Crystal, Space group, Functional, Result
Pt2CuZn6, C2/m, r²SCAN, field gradient Vzz (Cu) 2.97 ×10²¹ V/m²; field gradient's asymmetry (Cu) 0.07; quadrupole coupling size (Cu) 15.8 MHz; highest NQR line (Cu) 7.92 MHz
Na2Cu2PuTe4, C2/m, r2SCAN+rVV10, field gradient Vzz (Na) 0.30 ×10²¹ V/m²; field gradient's asymmetry (Na) 0.71; quadrupole coupling size (Na) 0.747 MHz; highest NQR line (Na) 0.404 MHz; field gradient Vzz (Cu) -0.97 ×10²¹ V/m²; field gradient's asymmetry (Cu) 0.93
ScPt2Zn2Ga2, R-3m, r²SCAN, field gradient Vzz (Sc) -0.11 ×10²¹ V/m²; field gradient's asymmetry (Sc) 0.00; quadrupole coupling size (Sc) 0.576 MHz; highest NQR line (Sc) 0.123 MHz; field gradient Vzz (Zn) 6.79 ×10²¹ V/m²; field gradient's asymmetry (Zn) 0.00
Ag3SnTe3, R-3, r2SCAN+rVV10, field gradient Vzz (Ag) -4.39 ×10²¹ V/m²; field gradient's asymmetry (Ag) 0.88; field gradient Vzz (Sn) 2.03 ×10²¹ V/m²; field gradient's asymmetry (Sn) 0.00; field gradient Vzz (Te) -16.4 ×10²¹ V/m²; field gradient's asymmetry (Te) 0.86
Ti4SnC2, R-3m, r²SCAN, field gradient Vzz (Sn) -30.2 ×10²¹ V/m²; field gradient's asymmetry (Sn) 0.00; field gradient Vzz (C) 0.18 ×10²¹ V/m²; field gradient's asymmetry (C) 0.00
Nb5Ga2Sn, Fmmm, r²SCAN, field gradient Vzz (Sn) 8.24 ×10²¹ V/m²; field gradient's asymmetry (Sn) 0.01
NaZn(CO3)(OH), Pc, r²SCAN, field gradient Vzz (Na) 0.81 ×10²¹ V/m²; field gradient's asymmetry (Na) 0.75; quadrupole coupling size (Na) 2.03 MHz; highest NQR line (Na) 1.10 MHz; field gradient Vzz (Zn) 5.53 ×10²¹ V/m²; field gradient's asymmetry (Zn) 0.81
Ba2Pt4Zn5, Fmmm, r²SCAN, field gradient Vzz (Ba) 15.0 ×10²¹ V/m²; field gradient's asymmetry (Ba) 0.02; quadrupole coupling size (Ba) 85.8 MHz; highest NQR line (Ba) 42.9 MHz
Y3Zr3IrTe2, P-62m, r²SCAN, field gradient Vzz (Y) -6.67 ×10²¹ V/m²; field gradient's asymmetry (Y) 0.71; field gradient Vzz (Zr) -6.51 ×10²¹ V/m²; field gradient's asymmetry (Zr) 0.56; quadrupole coupling size (Zr) 27.7 MHz; highest NQR line (Zr) 7.88 MHz
NdPd3S4, Pm-3n, r²SCAN, field gradient Vzz (Nd) 0.00 ×10²¹ V/m²; field gradient Vzz (S) -12.0 ×10²¹ V/m²; field gradient's asymmetry (S) 0.00; quadrupole coupling size (S) 20.1 MHz; highest NQR line (S) 10.0 MHz
C10H12AgF3N2O2, P-1, r2SCAN+rVV10, field gradient Vzz (Ag) 14.4 ×10²¹ V/m²; field gradient's asymmetry (Ag) 0.69
Zr6Ni2N, C2/m, r²SCAN, field gradient Vzz (Ni) 5.93 ×10²¹ V/m²; field gradient's asymmetry (Ni) 0.69; quadrupole coupling size (Ni) 23.2 MHz; highest NQR line (Ni) 12.5 MHz; field gradient Vzz (N) 0.37 ×10²¹ V/m²; field gradient's asymmetry (N) 0.78
ScMg14Ag, P4/mmm, r²SCAN, field gradient Vzz (Sc) 0.23 ×10²¹ V/m²; field gradient's asymmetry (Sc) 0.00; quadrupole coupling size (Sc) 1.20 MHz; highest NQR line (Sc) 0.257 MHz; field gradient Vzz (Ag) -2.23 ×10²¹ V/m²; field gradient's asymmetry (Ag) 0.00
LaCo2Si2, P4/nmm, r²SCAN, field gradient Vzz (La) 3.60 ×10²¹ V/m²; field gradient's asymmetry (La) 0.30; quadrupole coupling size (La) 17.9 MHz; highest NQR line (La) 3.81 MHz
Rb2Pd3S4, Fddd, r²SCAN, field gradient Vzz (Rb) -2.67 ×10²¹ V/m²; field gradient's asymmetry (Rb) 0.10; quadrupole coupling size (Rb) 8.61 MHz; highest NQR line (Rb) 4.31 MHz; field gradient Vzz (S) -1.74 ×10²¹ V/m²; field gradient's asymmetry (S) 0.65
Bi4SnS7, P2_1/m, r2SCAN+rVV10, field gradient Vzz (Sn) -8.63 ×10²¹ V/m²; field gradient's asymmetry (Sn) 0.33
LiAcNH, P4/nmm, r²SCAN, field gradient Vzz (Li) -0.23 ×10²¹ V/m²; field gradient's asymmetry (Li) 0.00; quadrupole coupling size (Li) 0.218 MHz; highest NQR line (Li) 0.109 MHz; field gradient Vzz (Ac) 39.3 ×10²¹ V/m²; field gradient's asymmetry (Ac) 0.00
C13H18N2OS, Cc, r2SCAN+rVV10, field gradient Vzz (O) 17.4 ×10²¹ V/m²; field gradient's asymmetry (O) 0.74; quadrupole coupling size (O) 10.8 MHz; highest NQR line (O) 2.97 MHz; field gradient Vzz (S) 21.4 ×10²¹ V/m²; field gradient's asymmetry (S) 0.60
LaRh2As2, I4/mmm, r²SCAN, field gradient Vzz (La) -1.43 ×10²¹ V/m²; field gradient's asymmetry (La) 0.00; quadrupole coupling size (La) 7.12 MHz; highest NQR line (La) 1.53 MHz; field gradient Vzz (As) 3.18 ×10²¹ V/m²; field gradient's asymmetry (As) 0.00
Pt3Cu2In, Cmmm, r²SCAN, field gradient Vzz (In) -7.32 ×10²¹ V/m²; field gradient's asymmetry (In) 0.50; quadrupole coupling size (In) 137 MHz; highest NQR line (In) 22.3 MHz
CaMnSbO6, P-31c, r2SCAN+U, field gradient Vzz (Ca) -1.19 ×10²¹ V/m²; field gradient's asymmetry (Ca) 0.00; quadrupole coupling size (Ca) 1.18 MHz; highest NQR line (Ca) 0.252 MHz; field gradient Vzz (Mn) 0.60 ×10²¹ V/m²; field gradient's asymmetry (Mn) 0.00
C10H12MnN6O2Se2, P2_1/c, r2SCAN+rVV10, field gradient Vzz (Mn) -2.51 ×10²¹ V/m²; field gradient's asymmetry (Mn) 0.49; quadrupole coupling size (Mn) 20.0 MHz; highest NQR line (Mn) 5.77 MHz; field gradient Vzz (O) -13.6 ×10²¹ V/m²; field gradient's asymmetry (O) 0.69
SnSiSe3, P-31m, r2SCAN+rVV10, field gradient Vzz (Sn) 0.25 ×10²¹ V/m²; field gradient's asymmetry (Sn) 0.00; field gradient Vzz (Si) -2.96 ×10²¹ V/m²; field gradient's asymmetry (Si) 0.00; field gradient Vzz (Se) 17.5 ×10²¹ V/m²; field gradient's asymmetry (Se) 0.63
Sr2Ag4ZnSn3, P-4m2, r²SCAN, field gradient Vzz (Sr) 2.04 ×10²¹ V/m²; field gradient's asymmetry (Sr) 0.01; quadrupole coupling size (Sr) 15.1 MHz; highest NQR line (Sr) 2.51 MHz; field gradient Vzz (Zn) 1.79 ×10²¹ V/m²; field gradient's asymmetry (Zn) 0.00
Ba3Ca2(PO4)3F, P6_3/m, r²SCAN, field gradient Vzz (Ba) 10.6 ×10²¹ V/m²; field gradient's asymmetry (Ba) 0.27; quadrupole coupling size (Ba) 60.4 MHz; highest NQR line (Ba) 30.6 MHz; field gradient Vzz (Ca) -3.32 ×10²¹ V/m²; field gradient's asymmetry (Ca) 0.00
ordered BaMg0.5Zn1.5Ge2, P-4m2, r²SCAN, field gradient Vzz (Ba) 4.53 ×10²¹ V/m²; field gradient's asymmetry (Ba) 0.23; quadrupole coupling size (Ba) 25.9 MHz; highest NQR line (Ba) 13.1 MHz; field gradient Vzz (Mg) -0.66 ×10²¹ V/m²; field gradient's asymmetry (Mg) 0.00
Zr12AlSn3, P4/mmm, r²SCAN, field gradient Vzz (Al) -0.36 ×10²¹ V/m²; field gradient's asymmetry (Al) 0.00; quadrupole coupling size (Al) 1.28 MHz; highest NQR line (Al) 0.384 MHz
CsCu3Sc2S5, Cmcm, r²SCAN, field gradient Vzz (Cs) 10.5 ×10²¹ V/m²; field gradient's asymmetry (Cs) 0.37; quadrupole coupling size (Cs) 0.870 MHz; highest NQR line (Cs) 0.184 MHz; field gradient Vzz (Sc) -1.57 ×10²¹ V/m²; field gradient's asymmetry (Sc) 0.44
CrNi6Ga, P4/mmm, r²SCAN, field gradient Vzz (Cr) 1.17 ×10²¹ V/m²; field gradient's asymmetry (Cr) 0.00; quadrupole coupling size (Cr) 4.25 MHz; highest NQR line (Cr) 2.13 MHz; field gradient Vzz (Ga) 0.12 ×10²¹ V/m²; field gradient's asymmetry (Ga) 0.00
NiPdUO6, P4_2nm, r2SCAN+U, field gradient Vzz (Ni) 0.63 ×10²¹ V/m²; field gradient's asymmetry (Ni) 0.29; quadrupole coupling size (Ni) 2.47 MHz; highest NQR line (Ni) 1.25 MHz
Y5Sn, Cmmm, r²SCAN, field gradient Vzz (Sn) -2.92 ×10²¹ V/m²; field gradient's asymmetry (Sn) 0.82
Ti6Zn5In, Immm, r²SCAN, field gradient Vzz (In) -12.6 ×10²¹ V/m²; field gradient's asymmetry (In) 0.17; quadrupole coupling size (In) 235 MHz; highest NQR line (In) 39.1 MHz